Simulation summary

crystal; space group; case; functional; remark; result
LaSc2Pd3; P4/mmm, tetragonal; -; DFT (r2SCAN); -; "width of the hyperbolic region 0.00 eV; average interband ε₂ between 800 and 2500 nm 28"
cubic TiPtGe(110) on top of orthorhombic MgTe2O5(001); -; -; r2SCAN+rVV10 with HSE06 band edges; -; "valence band discontinuity ΔE_v (positive if higher in TiPtGe) 1.07 eV; conduction band discontinuity ΔE_c (positive if higher in TiPtGe) -0.70 eV"
AcAu3Sc4O12; Im-3; -; DFT (r2SCAN); -; "5f-projected electron count per Ac site in the occupied bands 0.4; band center ε_5f − E_VBM of occupied Ac states -2.53 eV; 2p-projected electron count per O site in the occupied bands 4.9; band center ε_2p − E_VBM of occupied O states -2.47 eV"
C20H40CuN6O8; P-1, triclinic; -; r2SCAN+rVV10; -; shortest N–Cu bond length 2.01 Å
Ag2NiCr3Se8; R-3m, rhombohedral; (01-12) face, outermost layer Ag, subsurface 2 Se; DFT (r2SCAN); -; work function Φ 4.91 eV
K2ThF6; Immm; -; DFT (r2SCAN); -; calculated direct gap E_g,dir with spin-orbit coupling included 7.34 eV
NdIrSi; P2_13, cubic; Mössbauer hyperfine parameters of 193Ir; DFT (r2SCAN); -; chemical isomer shift of Ir relative to iridium metal 1.57 mm/s
Ca6In2ON; Fm-3m, cubic; -; DFT (r2SCAN); -; spin polarisation P(E_F) 8 %
Sc8SnS4; I4/m, tetragonal; -; DFT (r2SCAN); -; "principal EFG component V_zz at the Sn site 6.39 ×10²¹ V/m²; η_Q(Sn) 0.00; principal EFG component V_zz at the S site 1.22 ×10²¹ V/m²; η_Q(S) 0.03; S quadrupolar coupling constant C_Q (absolute value) 2.04 MHz; highest S NQR frequency 1.02 MHz"
CsMnBr3; P6_3/mmc, hexagonal; (10-10) face, 19.6 Å thick film; PBEsol+DMFT; not the ground state; calculated energy band gap 4.37 eV
BaCaRhIn2; P4/mmm, tetragonal; -; DFT (r2SCAN); -; density of electronic states at ε_F 0.65 per eV per atom
La2NTe; Cccm, orthorhombic; neutral interstitial N (N_{i}), 32-atom simulation cell, with respect to the elemental phases; BLYP; doubtful: it includes the strain energy of another functional's geometry; E_form -3.15 eV
Ag3VS3Te; R3m, rhombohedral; -; PET-MAD-S 1.6 (machine-learned potential); -; V/N 28.1 A^3/atom
CdAl4Sb4S; R3m, rhombohedral; -; r2SCAN and r2SCAN+rVV10; signs depend on the cell's orientation; "ionic contribution to the Pockels coefficient r33 -1.40 pm/V; ionic contribution to the Pockels coefficient r22 0.29 pm/V; ionic contribution to the Pockels coefficient r13 -0.03 pm/V; ionic contribution to the Pockels coefficient r51 -0.02 pm/V"
LaGa2; P6/mmm, hexagonal; +1% [1-100] uniaxial strain; DFT (r2SCAN); -; mean transverse normal strain -0.204 %
Sr2MnAlO5; Ima2, orthorhombic; -; r2SCAN+U; -; "elastic constant C11 165 GPa; elastic constant C12 105 GPa; elastic constant C13 95.2 GPa; elastic constant C22 219 GPa; elastic constant C23 73.4 GPa; elastic constant C33 244 GPa"
ordered MgSe0.5Te0.5; R-3m, rhombohedral; (10-10) face, 10.4 Å thick film; hybrid DFT (HSE06); -; surface electron affinity χ 3.68 eV
BaIn3Bi; I4mm, tetragonal; -; r2SCAN+rVV10; elastically unstable; D_calc 7.09 g/cm3
ordered GeSe0.8Te0.2; Immm, orthorhombic; -; DFT-PBEsol; -; ΔH_f -0.20 eV atom⁻¹
SrCaPtAu; F-43m; -; DFT (r2SCAN); -; "reflectance at a wavelength of 450 nm 51 %; reflectance at a wavelength of 550 nm 57 %; reflectance at a wavelength of 633 nm 54 %; reflectance at a wavelength of 650 nm 53 %"
PbxZn1−xS (x = 0.745); Fm-3m, cubic; disordered solid solution; r2SCAN+rVV10; The cell didn't keep the structure that is given, since its atoms moved up to 0.9 Å from their sites, so its values are those of a distorted form; "mixing enthalpy 30.9 meV per atom; interaction parameter Ω 0.325 eV per shared site; D_calc 6.84 g/cm3; volume in excess of the Vegard's law prediction 5.9 %"
K2NaAlSb2; Ibam; -; hybrid DFT (HSE06); -; calculated energy band gap 1.64 eV
Sr2Pd6GaAs; R-3m; -; DFT (r2SCAN); -; "solar absorptance at zero transmittance 46 %; luminous transmittance of a 10 nm thick film 29 %; width of the hyperbolic region 0.00 eV; average interband ε₂ between 800 and 2500 nm 36"
MnHC2O3; P2_1/c, monoclinic; 300 K; DFT (r2SCAN); -; "phonon thermal conductivity (κ_ph) 2.1 W m-1 K-1; monoisotopic lattice thermal conductivity 2.1 W m-1 K-1; κ_ph with boundary scattering for 100 nm grains 1.8 W m-1 K-1; lattice contribution to the thermal diffusivity 0.90 mm²/s; C_V 2.33 MJ/(m³ K)"